Computed values

We ran r²SCAN+rVV10 on GeSb<sub>2</sub>S<sub>4</sub> (No. 166) and found that its unit cell volume (hexagonal axes) is 474.8 Å³ and its number of atoms in the cell is 21. We ran BEEF-vdW on SrZn2Bi2 (P-3m1) and found that its volume of the conventional unit cell (5 atoms) is 156.4 Å³. We ran SevenNet-l3i5 (machine-learned potential) on Ru4Co3 (R-3m) and found that its unit cell volume (hexagonal axes) is 266.9 Å³ and its number of formula units Z is 3. We ran PBEsol on silver indium telluride (AgInTe<sub>2</sub>) (No. 166) and found that its volume of the conventional unit cell (hexagonal axes, 12 atoms) is 312.6 Å³. We ran PBEsol on Hf4AuCu (C2/m) and found that its volume of the unit cell is 228.9 Å³, its number of atoms in the cell is 12 and its volume per atom is 19.08 Å³. When L10 NiFe is calculated with MACE-MPA-0 (machine-learned potential), the volume of the unit cell (2 atoms) is 22.77 Å³. When the magnesium hafnium oxide Mg<sub>6</sub>HfO<sub>8</sub> (No. 225) is calculated with LDA+U, the cell volume V (Z = 4) is 605.4 Å³ and the volume per atom is 10.09 Å³. When IrAg2I6 (R-3, No. 148) is calculated with HSE06+D3(BJ), the unit cell volume (hexagonal axes, 27 atoms) is 803.8 Å³.